{"formula": "Sr2BiSbO6", "sg": "R3", "xc": "hybrid DFT (HSE06)", "unit cell volume (hexagonal axes, Z = 3) [Å³]": 468.6}
{"formula": "Mo2PtCo5", "sg": "Amm2", "xc": "DFT (r2SCAN)", "unit cell volume (16 atoms) [Å³]": 194.9}
{"formula": "ordered PbGe0.25Sn0.75", "sg": "Cm", "xc": "r2SCAN+rVV10", "unit cell volume (16 atoms) [Å³]": 581.4}
{"formula": "BaAg5", "sg": "F-43m", "xc": "hybrid DFT (HSE06)", "unit cell volume [Å³]": 542.6, "number of formula units Z": 4}
{"formula": "potassium ferrate(V)", "sg": "I-42m", "xc": "DFT (PBE)", "unit cell volume [Å³]": 330.4, "number of formula units Z": 2, "volume per atom [Å³]": 20.65}
{"formula": "LuBrI2", "sg": "P21/m", "xc": "r2SCAN+D3(BJ)", "unit cell volume (Z = 2) [Å³]": 294.5}
{"formula": "rutile tin dioxide", "sg": "P4_2/mnm", "xc": "DFT (r2SCAN)", "unit cell volume (Z = 2) [Å³]": 72.87}
{"formula": "Ba2HfO4", "sg": "I4/mmm", "xc": "DFT (PBE)", "unit cell volume (Z = 2) [Å³]": 236.8}